Computed values

DFT-r2SCAN gives LaInO (P4/nmm, no. 129) a formation energy of -2.28 eV/atom. DFT-r2SCAN gives Cs5Au5HgBi4 (P2/m, no. 10) a volume of 42.4 Å³/atom. DFT-r2SCAN gives a (103)-oriented surface of YRhC (P42/mmc, no. 131) a work function of 3.52 eV. r2SCAN+SOC gives hole-type charge carriers in K3BAs2 (C2/c, no. 15) a highest power factor over relaxation time (300 K) of 5.8 ×10¹⁰ W/(m K² s), a highest power factor over relaxation time (600 K) of 15 ×10¹⁰ W/(m K² s) and a highest power factor over relaxation time (900 K) of 22 ×10¹⁰ W/(m K² s). DFT-r2SCAN gives CsC2AsH6Se2 (C2/c, no. 15) an electrons per atom (filled shells, H 1s) of 0.6, a band centre from the valence band top (filled shells, H 1s) of -5.59 eV, an electrons per atom (filled shells, Se 4p) of 4.8 and a band centre from the valence band top (filled shells, Se 4p) of -0.91 eV. DFT-r2SCAN predicts that PbGa2O4 (Ama2, no. 40) (at 300 K) has a median free path (heat carriers) of 4.0 nm, a median speed (heat carriers) of 1.8 km/s and a median lifetime (heat carriers) of 2.6 ps. DFT-r2SCAN gives Y3Ag4MnS8 (C2/m) a nearest neighbours (Mn–S) of 2.41 Å, a nearest neighbours (Ag–S) of 2.45 Å and a nearest neighbours (Y–S) of 2.72 Å. DFT-r2SCAN gives Ba2InAlO5 (P63/mmc) an electron mass (in the ab plane) of 0.49 m_e and an electron mass (along c) of 0.49 m_e. HSE06+SOC predicts that electrons in Cu2ZnGeTe2S2 (C2) has a highest power factor over relaxation time (300 K) of 5.6 ×10¹⁰ W/(m K² s), a highest power factor over relaxation time (600 K) of 15 ×10¹⁰ W/(m K² s) and a highest power factor over relaxation time (900 K) of 26 ×10¹⁰ W/(m K² s). DFT-r2SCAN predicts that SrEu2UO6 (P21/c, no. 14) has a states at the Fermi level per eV per atom of its element (Sr 4d) of 0.021, a states at the Fermi level per eV per atom of its element (Eu 5d) of 0.022, a states at the Fermi level per eV per atom of its element (Eu 4f) of 4.60, a states at the Fermi level per eV per atom of its element (U 6d) of 0.013, a states at the Fermi level per eV per atom of its element (U 5f) of 1.80 and a states at the Fermi level per eV per atom of its element (O 2p) of 0.051. DFT-r2SCAN gives rock-salt BaTe (Fm-3m, no. 225) a net magnetic moment of 0.00 μB/atom. DFT-r2SCAN predicts that Y4Ni2Ag5 (P2/m, no. 10) has a mean Bader basin volume (Y) of 16.1 Å³, a mean Bader basin volume (Ni) of 19.2 Å³ and a mean Bader basin volume (Ag) of 25.9 Å³.